Simulation summary

Bi2Pd8S in Immm; DFT (r2SCAN); mean interband ε2 from 800 to 2500 nm 38
NpPa2Rb2Se6 in C2/m; r²SCAN+rVV10; distance to the next valence band of its spin 0.04 eV
SnMgF4 in C2/c; DFT (r2SCAN); shear modulus 29.7 GPa; Young's modulus 78.5 GPa; Poisson ratio 0.32; density 4.37 g/cm³; hydrostatic bulk modulus 70.6 GPa; universal anisotropy index 0.51
In18Zn16.3Sn7.5O58.2 glass; r²SCAN+rVV10 (remark: a learned potential made the glass; this method failed its lab check; its conductivities tend to be low); Allen-Feldman thermal conductivity at 300 K 0.776 W/(m K); thermal diffusivity at 300 K 0.303 mm²/s